{"compound": "GaBNSb", "space_group": "P3m1", "system": "ε_biax = +1.2% in the (0001) plane", "method": "GGA-PBEsol", "electron-phonon resistivity at 300 K [micro-ohm cm]": 46.3}
{"compound": "Ir2B3", "space_group": "P6_3/mmc", "method": "PBEsol with spin–orbit coupling", "electron-phonon resistivity at 300 K [micro-ohm cm]": 54.0}